Zn2Cu5Rh (space group Pbam, orthorhombic) by r2SCAN → energy above hull 44 meV/atom, cohesive energy 3.62 eV/atom, states at Fermi level 0.30 per eV per atom, unenhanced Sommerfeld coefficient 5.60 mJ/(mol K²), density 9.37 g/cm³
PdAg (space group C2/m) by PBEsol+DMFT → electronic heat capacity coefficient γ 1.214 mJ/(mol K²)
PtCu2Te6 (space group P-31m, trigonal) by r²SCAN+rVV10 → energy above hull 22 meV/atom, cohesive energy 3.42 eV/atom, states at Fermi level 0.40 per eV per atom, unenhanced Sommerfeld coefficient 8.55 mJ/(mol K²), density 8.41 g/cm³, formation energy with spin-orbit coupling -0.146 eV/atom
Pd3Ti3Ge2Si (space group P-62m, hexagonal) by r2SCAN → energy above hull 21 meV/atom, cohesive energy 5.07 eV/atom, states at Fermi level 0.25 per eV per atom, unenhanced Sommerfeld coefficient 5.31 mJ/(mol K²), density 7.71 g/cm³
MgSi16O32 (space group P2/m, monoclinic) by r2SCAN → isochoric heat capacity (50 K) 127 J/(mol K), isochoric heat capacity (100 K) 284 J/(mol K), isochoric heat capacity (200 K) 554 J/(mol K), isochoric heat capacity (298 K) 735 J/(mol K), isochoric heat capacity (600 K) 1019 J/(mol K), isochoric heat capacity (1000 K) 1137 J/(mol K)
Al3Ti2 (space group I4/mmm, tetragonal) by PBEsol+DMFT → electronic heat capacity coefficient γ 9.930 mJ/(mol K²)
SnFe2Ba3O9 (space group P-3m1, trigonal) by r²SCAN+U → isochoric heat capacity (50 K) 56 J/(mol K), isochoric heat capacity (100 K) 154 J/(mol K), isochoric heat capacity (200 K) 273 J/(mol K), isochoric heat capacity (298 K) 320 J/(mol K), isochoric heat capacity (600 K) 358 J/(mol K), isochoric heat capacity (1000 K) 369 J/(mol K)
CaTi2O5 (space group Pmmn) by r2SCAN → isochoric heat capacity (50 K) 16.0 J/(mol K), isochoric heat capacity (100 K) 56.8 J/(mol K), isochoric heat capacity (200 K) 116.0 J/(mol K), isochoric heat capacity (298 K) 148.0 J/(mol K), isochoric heat capacity (600 K) 182.4 J/(mol K), isochoric heat capacity (1000 K) 192.8 J/(mol K)